Computed values

Q: What does r2SCAN give for Pd8SbAs2 [C2/m]?
A: The size of the As NMR quadrupolar coupling CQ is 32.0 MHz and the highest pure quadrupole resonance frequency of arsenic is 16.6 MHz.

Q: What does r2SCAN give for MgCuP [Pnma]?
A: The size of the Cu NMR quadrupolar coupling CQ is 3.38 MHz, the highest pure quadrupole resonance frequency of copper is 1.71 MHz, the phosphorus electric field gradient (Vzz) is 2.90 ×10²¹ V/m² and the electric field gradient asymmetry η at the phosphorus nucleus is 0.66.

Task: estimate the r2SCAN result for HfCoSi3 [Cmmm].
Answer: size of the Co NMR quadrupolar coupling CQ 14.8 MHz and highest pure quadrupole resonance frequency of cobalt 3.11 MHz

Task: estimate the r2SCAN result for Sr3ScNb2O9 [P-3m1].
Answer: size of the Nb NMR quadrupolar coupling CQ 1.37 MHz and highest pure quadrupole resonance frequency of niobium 0.229 MHz

Q: What does r²SCAN+rVV10 give for ordered In0.5Al0.5Se [P-1]?
A: The size of the Al NMR quadrupolar coupling CQ is 2.20 MHz and the highest pure quadrupole resonance frequency of aluminum is 0.588 MHz.

Q: What does r2SCAN give for Ca2Cu2Ga [Immm]?
A: The size of the Cu NMR quadrupolar coupling CQ is 34.8 MHz, the highest pure quadrupole resonance frequency of copper is 17.5 MHz, the gallium electric field gradient (Vzz) is 3.54 ×10²¹ V/m², the electric field gradient asymmetry η at the gallium nucleus is 0.12, the size of the Ga NMR quadrupolar coupling CQ is 14.6 MHz and the highest pure quadrupole resonance frequency of gallium is 7.33 MHz.

Q: What does r2SCAN give for SrAl2Si2 [P63/mmc]?
A: The size of the Al NMR quadrupolar coupling CQ is 0.652 MHz, the highest pure quadrupole resonance frequency of aluminum is 0.196 MHz, the silicon electric field gradient (Vzz) is -0.04 ×10²¹ V/m² and the electric field gradient asymmetry η at the silicon nucleus is 0.00.

Q: What does r2SCAN give for CaPdGa2 [Cmcm]?
A: The size of the Pd NMR quadrupolar coupling CQ is 99.9 MHz, the highest pure quadrupole resonance frequency of palladium is 27.4 MHz, the gallium electric field gradient (Vzz) is 5.50 ×10²¹ V/m², the electric field gradient asymmetry η at the gallium nucleus is 0.29, the size of the Ga NMR quadrupolar coupling CQ is 22.7 MHz and the highest pure quadrupole resonance frequency of gallium is 11.5 MHz.

Q: What does r2SCAN give for Ca2Ni2Zn [Immm]?
A: The size of the Ni NMR quadrupolar coupling CQ is 16.4 MHz, the highest pure quadrupole resonance frequency of nickel is 8.76 MHz, the zinc electric field gradient (Vzz) is 6.41 ×10²¹ V/m², the electric field gradient asymmetry η at the zinc nucleus is 0.85, the size of the Zn NMR quadrupolar coupling CQ is 18.9 MHz and the highest pure quadrupole resonance frequency of zinc is 5.12 MHz.

Task: estimate the r2SCAN result for VNiSb [P4/nmm].
Answer: size of the Ni NMR quadrupolar coupling CQ 2.44 MHz, highest pure quadrupole resonance frequency of nickel 1.22 MHz, antimony electric field gradient (Vzz) -9.69 ×10²¹ V/m², electric field gradient asymmetry η at the antimony nucleus 0.00, size of the Sb NMR quadrupolar coupling CQ 127 MHz and highest pure quadrupole resonance frequency of antimony 38.2 MHz

Task: estimate the r2SCAN result for Zr2Rh3In2 [R-3m].
Answer: size of the In NMR quadrupolar coupling CQ 173 MHz and highest pure quadrupole resonance frequency of indium 28.9 MHz

Task: estimate the r2SCAN result for CaMgPt2Ga2 [P-3m1].
Answer: size of the Mg NMR quadrupolar coupling CQ 3.56 MHz, highest pure quadrupole resonance frequency of magnesium 1.07 MHz, gallium electric field gradient (Vzz) 9.82 ×10²¹ V/m², electric field gradient asymmetry η at the gallium nucleus 0.00, size of the Ga NMR quadrupolar coupling CQ 40.6 MHz and highest pure quadrupole resonance frequency of gallium 20.3 MHz

Q: What does r2SCAN give for Mg2ZrIn4 [I4/mmm]?
A: The size of the In NMR quadrupolar coupling CQ is 315 MHz and the highest pure quadrupole resonance frequency of indium is 51.2 MHz.

Task: estimate the r2SCAN result for BaAg10In2 [Fmmm].
Answer: size of the In NMR quadrupolar coupling CQ 70.8 MHz and highest pure quadrupole resonance frequency of indium 11.2 MHz

Task: estimate the r2SCAN result for Ti4NiGe3 [I4/mcm].
Answer: size of the Ni NMR quadrupolar coupling CQ 10.4 MHz and highest pure quadrupole resonance frequency of nickel 5.21 MHz

Q: What does r2SCAN give for CaBiOsO6 [P-31c]?
A: The size of the Bi NMR quadrupolar coupling CQ is 182 MHz, the highest pure quadrupole resonance frequency of bismuth is 30.4 MHz, the oxygen electric field gradient (Vzz) is -5.75 ×10²¹ V/m², the electric field gradient asymmetry η at the oxygen nucleus is 0.80, the size of the O NMR quadrupolar coupling CQ is 3.56 MHz and the highest pure quadrupole resonance frequency of oxygen is 0.972 MHz.

Q: What does r²SCAN+rVV10 give for CsLuZnTe2Se [Cmcm]?
A: The size of the Lu NMR quadrupolar coupling CQ is 607 MHz, the highest pure quadrupole resonance frequency of lutetium is 127 MHz, the zinc electric field gradient (Vzz) is -2.67 ×10²¹ V/m², the electric field gradient asymmetry η at the zinc nucleus is 0.06, the size of the Zn NMR quadrupolar coupling CQ is 7.88 MHz and the highest pure quadrupole resonance frequency of zinc is 2.36 MHz.

Q: What does r2SCAN give for SrPt2InGe [P4/nmm]?
A: The size of the In NMR quadrupolar coupling CQ is 96.5 MHz, the highest pure quadrupole resonance frequency of indium is 16.1 MHz, the germanium electric field gradient (Vzz) is -3.43 ×10²¹ V/m², the electric field gradient asymmetry η at the germanium nucleus is 0.00, the size of the Ge NMR quadrupolar coupling CQ is 16.3 MHz and the highest pure quadrupole resonance frequency of germanium is 2.71 MHz.

Task: estimate the r2SCAN result for V2PdPt5 [Pbam].
Answer: size of the Pd NMR quadrupolar coupling CQ 48.6 MHz and highest pure quadrupole resonance frequency of palladium 14.5 MHz

Q: What does r2SCAN give for Y5Pd2In [I4/mcm]?
A: The size of the In NMR quadrupolar coupling CQ is 74.2 MHz and the highest pure quadrupole resonance frequency of indium is 12.4 MHz.

Task: estimate the r2SCAN result for Nb2VRh [P42/mmc].
Answer: size of the V NMR quadrupolar coupling CQ 0.192 MHz, highest pure quadrupole resonance frequency of vanadium 0.041 MHz, rhodium electric field gradient (Vzz) 1.93 ×10²¹ V/m² and electric field gradient asymmetry η at the rhodium nucleus 0.69

Q: What does r2SCAN give for Li4BiInO6 [C2]?
A: The size of the In NMR quadrupolar coupling CQ is 59.3 MHz and the highest pure quadrupole resonance frequency of indium is 9.88 MHz.

Q: What does r²SCAN+rVV10 give for Rb2Mg2SeS2 [C2/m]?
A: The size of the S NMR quadrupolar coupling CQ is 3.26 MHz and the highest pure quadrupole resonance frequency of sulfur is 1.80 MHz.

Q: What does r2SCAN give for Sc4PdZnAl2 [R-3m]?
A: The size of the Zn NMR quadrupolar coupling CQ is 1.65 MHz, the highest pure quadrupole resonance frequency of zinc is 0.494 MHz, the aluminum electric field gradient (Vzz) is -0.05 ×10²¹ V/m², the electric field gradient asymmetry η at the aluminum nucleus is 0.00, the size of the Al NMR quadrupolar coupling CQ is 0.160 MHz and the highest pure quadrupole resonance frequency of aluminum is 0.048 MHz.